| Crystal | Space group | Functional | Result |
|---|---|---|---|
| hexagonal tantalum vanadium telluride (TaV₃Te₈) | P6̄m2 | r2SCAN+rVV10 | principal component of the electric field gradient at the tantalum site -19.0 ×10²¹ V/m²; Ta-site field-gradient asymmetry parameter 0.00; unsigned quadrupole coupling constant (QCC) of Ta 1458 MHz; highest-frequency Ta NQR line 313 MHz |
| monoclinic Co-Zn compound Co₂Zn | C2/m | r2SCAN | principal component of the electric field gradient at the zinc site -2.32 ×10²¹ V/m²; Zn-site field-gradient asymmetry parameter 0.82; unsigned quadrupole coupling constant (QCC) of Zn 6.85 MHz; highest-frequency Zn NQR line 1.87 MHz |
| tetragonal strontium lanthanum palladium silicide (SrLaPd₄Si₄) | P4/mmm | r2SCAN | principal component of the electric field gradient at the strontium site -1.49 ×10²¹ V/m²; Sr-site field-gradient asymmetry parameter 0.00; unsigned quadrupole coupling constant (QCC) of Sr 11.0 MHz; highest-frequency Sr NQR line 1.83 MHz; principal component of the electric field gradient at the lanthanum site -0.33 ×10²¹ V/m²; La-site field-gradient asymmetry parameter 0.00 |
| α-VO(HPO₄)·2H₂O | - | r2SCAN+U+rVV10 | principal component of the electric field gradient at the vanadium site 3.41 ×10²¹ V/m²; V-site field-gradient asymmetry parameter 0.50; unsigned quadrupole coupling constant (QCC) of V 4.29 MHz; highest-frequency V NQR line 0.896 MHz; principal component of the electric field gradient at the phosphorus site 1.99 ×10²¹ V/m²; P-site field-gradient asymmetry parameter 0.38 |
| AgAuF3 | P21/c | r2SCAN | principal component of the electric field gradient at the silver site 6.69 ×10²¹ V/m²; Ag-site field-gradient asymmetry parameter 0.36 |
| rhombohedral scandium chromium nitride (ScCrN₂) | R3̄m | r2SCAN | principal component of the electric field gradient at the scandium site 0.086 ×10²¹ V/m²; Sc-site field-gradient asymmetry parameter 0.82; unsigned quadrupole coupling constant (QCC) of Sc 0.455 MHz; highest-frequency Sc NQR line 0.090 MHz; principal component of the electric field gradient at the chromium site -0.43 ×10²¹ V/m²; Cr-site field-gradient asymmetry parameter 0.79 |
| hexagonal rubidium gadolinium fluoride (Rb₂GdF₆) | P6̄2m | r2SCAN | principal component of the electric field gradient at the rubidium site 5.83 ×10²¹ V/m²; Rb-site field-gradient asymmetry parameter 0.00; unsigned quadrupole coupling constant (QCC) of Rb 18.8 MHz; highest-frequency Rb NQR line 9.41 MHz; principal component of the electric field gradient at the gadolinium site -3.31 ×10²¹ V/m²; Gd-site field-gradient asymmetry parameter 0.00 |
| tetragonal Pt-Au-In compound Pt₂AuIn | I4/mmm | r2SCAN | principal component of the electric field gradient at the indium site -5.33 ×10²¹ V/m²; In-site field-gradient asymmetry parameter 0.00; unsigned quadrupole coupling constant (QCC) of In 99.4 MHz; highest-frequency In NQR line 16.6 MHz |
| tetragonal K₂NaBrF₂ | P4/mmm | r2SCAN | principal component of the electric field gradient at the fluorine site 0.72 ×10²¹ V/m²; F-site field-gradient asymmetry parameter 0.54 |
| CuInSeS | Cc | r2SCAN | principal component of the electric field gradient at the copper site 1.78 ×10²¹ V/m²; Cu-site field-gradient asymmetry parameter 0.98; unsigned quadrupole coupling constant (QCC) of Cu 9.45 MHz; highest-frequency Cu NQR line 5.43 MHz; principal component of the electric field gradient at the indium site 0.62 ×10²¹ V/m²; In-site field-gradient asymmetry parameter 0.37 |
| trigonal potassium scandium copper phosphide (KScCu₂P₂) | P3̄m1 | r2SCAN | principal component of the electric field gradient at the potassium site -2.67 ×10²¹ V/m²; K-site field-gradient asymmetry parameter 0.00; unsigned quadrupole coupling constant (QCC) of K 3.89 MHz; highest-frequency K NQR line 1.94 MHz; principal component of the electric field gradient at the scandium site 0.18 ×10²¹ V/m²; Sc-site field-gradient asymmetry parameter 0.00 |
| HfTaNiP | P21/m | r2SCAN | principal component of the electric field gradient at the hafnium site 6.71 ×10²¹ V/m²; Hf-site field-gradient asymmetry parameter 0.74; unsigned quadrupole coupling constant (QCC) of Hf 547 MHz; highest-frequency Hf NQR line 110 MHz; principal component of the electric field gradient at the tantalum site -8.01 ×10²¹ V/m²; Ta-site field-gradient asymmetry parameter 0.32 |